Calculated properties

crystal; symmetry; case; functional; remark; result
ordered Sr0.5Ca0.5O2; C2, monoclinic; -; DFT (r2SCAN); -; "modulus of elasticity in shear 39 GPa; Young's modulus E 102 GPa"
NbCo4Ti5; P4/mmm, tetragonal; -; PET-OMat-S (machine-learned potential); -; "GH 49.38 GPa; Hill Young's modulus EH 133.4 GPa; c11 210.5 GPa; c12 131.9 GPa; c13 119.4 GPa; c33 183.6 GPa"
YAl7N8; Cm, monoclinic; N antisite on the Al site, site 4b at 0.25 0.26 0.51; r2SCAN with HSE06 band edges; further charges may be stable; "(3-/2-) CTL above the VBM 3.92 eV; (3-/2-) CTL below the CBM 0.61 eV; (4-/3-) CTL above the VBM 4.40 eV; (4-/3-) CTL below the CBM 0.13 eV"
Na2CdTe2; Ibam; -; r2SCAN+SOC; -; "VB split-off energy 0.80 eV; valence-band spin-splitting energy 0.00 meV; valence-band spin-splitting constant 0.00 eV Å; spin splitting ΔCB 0.00 meV; conduction band spin splitting parameter αc 0.00 eV Å"
Ru4AuAl5; P4/mmm, tetragonal; (110) face, 4.3 Å film; DFT (r2SCAN); -; DOS within ~0.2 eV of EF 0.988 states/eV per atom
CuAsF5; C2/c, monoclinic; -; r2SCAN+rVV10; -; "elastic constant C44 10.9 GPa; elastic constant C55 42.2 GPa; elastic constant C66 5.7 GPa; elastic constant C15 28.7 GPa; elastic constant C25 5.1 GPa; elastic constant C35 3.5 GPa"
LaAcO2Te; I4mm, tetragonal; at 600 K; DFT (r2SCAN); -; "single-grain lattice thermal conductivity κl (a axis, 100 nm grain) 3.2 W/(m K); grain-interior phonon thermal conductivity parallel to b at 100 nm grain size 3.2 W/(m K); c-axis lattice thermal conductivity of a single 100 nm grain 1.1 W/(m K)"
Pd7AgAu4; P-1, triclinic; -; DFT (r2SCAN); -; enthalpy of formation -0.08 eV atom⁻¹